MnGeSSe (space group Pmn21) by rev-vdW-DF2 => volume of the unit cell 158.6 Å³, number of formula units Z 2
tetragonal BSi2As (space group I-42d, no. 122) by vdW-DF3-opt2 => volume of the unit cell 262.8 Å³, number of atoms in the cell 16, volume per atom 16.43 Å³
cubic Ir-Ti-Ga compound Ir2TiGa (space group Fm-3m, no. 225) by PBE => volume of the unit cell 235.5 Å³, number of atoms in the cell 16, volume per atom 14.72 Å³
NaTaN2 (space group R-3m) by r²SCAN => volume of the unit cell (hexagonal axes, 12 atoms) 142.4 Å³, volume per atom 11.87 Å³
TiGa3 (space group Pm-3m) by PBEsol => volume of the unit cell (Z = 1) 60.88 Å³
orthorhombic calcium platinum germanide (CaPtGe2) (space group Immm, no. 71) by r²SCAN => volume of the unit cell (32 atoms) 629.4 Å³
rhombohedral calcium vanadium chloride (Ca3VCl8) (space group R-3m, no. 166) by r2SCAN+U+rVV10 => volume of the unit cell (hexagonal axes, Z = 3) 935.6 Å³
orthorhombic molybdenum carbide (Mo2C) (space group Pbcn, no. 60) by MACE-MPA-0 (machine-learned potential) => volume of the unit cell 148.7 Å³, number of atoms in the cell 12